r²SCAN run on trigonal Ga₂AlPSb₂ (P3m1, trigonal) finished: cell volume (6 atoms) = 156.8 Å³
r²SCAN run on tetragonal Mo₅W (P4/mmm, tetragonal) finished: cell volume = 94.05 Å³, number of formula units Z = 1